compound & symmetry & method & absorption of a small sphere in water (400 to 700 nm) [μm²/μm³] & absorption of a small sphere in water (700 to 1350 nm) [μm²/μm³] \\
\hline
Au$_{2}$Ca$_{2}$Pb & P4/mbm & r²SCAN & 25 & 4.8 \\
EuPd$_{3}$S$_{4}$ & Pm$\bar{3}$n & r²SCAN & 15 & 4.1 \\
Ca$_{4}$N$_{8}$Nb$_{3}$Sc & R$\bar{3}$m & r²SCAN & 6.6 & 19 \\
Ag$_{7}$As & Fm$\bar{3}$m & r²SCAN & 23 & 2.8 \\
Ni$_{2}$SnY & P6$_{3}$/mmc & r²SCAN & 23 & 7.3 \\
Ni$_{2}$ScSi$_{4}$Y & Amm2 & r²SCAN & 14 & 7.4 \\
C$_{6}$Ta$_{5}$Zr & C2/m & r²SCAN & 27 & 4.7 \\
AgGaLa & Pmma & r²SCAN & 20 & 7.4 \\
La6BiSe5 & C2/m & r2SCAN+rVV10 & 18 & 25 \\
Mg4In5Sn2 & P2/m & r²SCAN & 8.4 & 1.3 \\
Ca$_{2}$Pd$_{3}$Sb$_{4}$ & I4/mmm & r²SCAN & 27 & 5.3 \\
CaGa$_{2}$ & Imma & r²SCAN & 9.7 & 4.1 \\
Ni$_{2}$PtRh$_{5}$ & I4/mmm & r²SCAN & 8.1 & 1.9 \\
CaZnPb & P63/mmc & r²SCAN & 18 & 2.6 \\
Mg$_{8}$Ru & I4/mmm & r²SCAN & 10 & 3.9 \\
LaMg$_{4}$Pt$_{2}$ & P4$_{2}$/mnm & r²SCAN & 23 & 4.4 \\
Ni$_{3}$P$_{2}$Y & C2/m & r²SCAN & 18 & 7.8 \\
Sc$_{4}$Se$_{3}$Te & Pmmm & r²SCAN & 30 & 13 \\
CuMgPd$_{2}$ & Fm$\bar{3}$m & r²SCAN & 22 & 4.7 \\
Co$_{2}$Y & P6/mmm & r²SCAN & 11 & 4.0 \\
Au$_{5}$IrZn$_{6}$ & C2/m & r²SCAN & 19 & 2.8 \\
CF$_{2}$La$_{6}$N$_{3}$ & C2/m & r²SCAN & 19 & 22 \\
GePtSr & P$\bar{6}$m2 & r²SCAN & 28 & 7.3 \\
GaIrLa$_{2}$ & P2$_{1}$/m & r²SCAN & 17 & 6.0 \\